SrCa2S3 (space group P-3m1) by r2SCAN + spin-orbit coupling → spin-orbit split-off energy 0.095 eV, magnitude of the valence-band spin splitting 0.00 meV, valence-band spin-splitting coefficient α 0.00 eV Å, conduction band spin-splitting energy 0.00 meV, conduction band spin splitting parameter α$_{c}$ 0.00 eV Å